{"formula": "CrBeEr₃S₇", "sg": "P6₃, no. 173", "xc": "r²SCAN", "remark": "4f levels left out", "hull distance [meV atom⁻¹]": 55, "crystal density [g/cm3]": 5.59, "total magnetization excluding 4f moments [μB per formula unit]": 0.00}
{"formula": "NdDy2In3Se6", "sg": "C2/m", "xc": "r2SCAN+rVV10", "remark": "4f levels left out", "hull distance [meV atom⁻¹]": 55, "crystal density [g/cm3]": 6.25}
{"formula": "HfCrAgSe₄", "sg": "Imma, no. 74", "xc": "r²SCAN", "hull distance [meV atom⁻¹]": 10, "atomisation energy per atom [eV/atom]": 4.25, "crystal density [g/cm3]": 6.58, "formation energy with SOC [eV/atom]": -0.985}
{"formula": "TaThLaN₄", "sg": "I4mm, no. 107", "xc": "r²SCAN", "hull distance [meV atom⁻¹]": 11, "atomisation energy per atom [eV/atom]": 6.95, "crystal density [g/cm3]": 9.82, "formation energy with SOC [eV/atom]": -1.664}
{"formula": "MoTeS", "sg": "R3m, no. 160", "xc": "r2SCAN+rVV10", "hull distance [meV atom⁻¹]": 59, "atomisation energy per atom [eV/atom]": 4.45, "crystal density [g/cm3]": 6.60, "formation energy with SOC [eV/atom]": -0.584}
{"formula": "K2VBr2F4", "sg": "Fmmm", "xc": "r2SCAN+U", "hull distance [meV atom⁻¹]": 8, "crystal density [g/cm3]": 3.01}
{"formula": "Cu₂LiFrCl₄", "sg": "I222, no. 23", "xc": "r2SCAN+rVV10", "hull distance [meV atom⁻¹]": 56, "crystal density [g/cm3]": 3.74, "formation energy with SOC [eV/atom]": -1.382}
{"formula": "In₂Be₂HgCl₆", "sg": "P-1, no. 2", "xc": "r2SCAN+rVV10", "hull distance [meV atom⁻¹]": 42, "atomisation energy per atom [eV/atom]": 3.24, "crystal density [g/cm3]": 4.02, "formation energy with SOC [eV/atom]": -1.256}
{"formula": "AgKCsF₆", "sg": "C2, no. 5", "xc": "r²SCAN", "hull distance [meV atom⁻¹]": 56, "atomisation energy per atom [eV/atom]": 3.04, "crystal density [g/cm3]": 3.22}
{"formula": "Sr2CuGe2O7", "sg": "P-421m", "xc": "r²SCAN", "hull distance [meV atom⁻¹]": 49, "atomisation energy per atom [eV/atom]": 5.11, "crystal density [g/cm3]": 4.60}
{"formula": "ErYO₄H₂", "sg": "Pm, no. 6", "xc": "r²SCAN", "remark": "4f levels left out", "hull distance [meV atom⁻¹]": 1, "crystal density [g/cm3]": 6.19}
{"formula": "RbCoIrCl6", "sg": "C2", "xc": "r2SCAN+U+rVV10", "hull distance [meV atom⁻¹]": 28, "crystal density [g/cm3]": 3.74, "formation energy with SOC [eV/atom]": -1.153}
{"formula": "PuK₂Cl₆", "sg": "P-1, no. 2", "xc": "r2SCAN+rVV10", "hull distance [meV atom⁻¹]": 9, "atomisation energy per atom [eV/atom]": 3.75, "crystal density [g/cm3]": 3.38, "formation energy with SOC [eV/atom]": -2.271}
{"formula": "IrAcLiO₅", "sg": "C2/c, no. 15", "xc": "r²SCAN", "hull distance [meV atom⁻¹]": 10, "atomisation energy per atom [eV/atom]": 5.31, "crystal density [g/cm3]": 8.20, "formation energy with SOC [eV/atom]": -2.018}
{"formula": "CrInMgO₄", "sg": "P4₁22, no. 91", "xc": "r2SCAN+U", "hull distance [meV atom⁻¹]": 24, "crystal density [g/cm3]": 5.34}
{"formula": "RbAuUTeSe2", "sg": "Cmcm", "xc": "r2SCAN+rVV10", "hull distance [meV atom⁻¹]": 15, "atomisation energy per atom [eV/atom]": 4.22, "crystal density [g/cm3]": 7.26, "formation energy with SOC [eV/atom]": -1.124}